{"compound": "LiMgGa2", "space_group": "P4/mmm", "method": "phonons alone in PBEsol, at 300 K", "mean free path of electrons at 300 K [nm]": 12.1}
{"compound": "CoCuAl2", "space_group": "Cmme", "method": "phonons alone in PBEsol, at 300 K", "mean free path of electrons at 300 K [nm]": 68.9}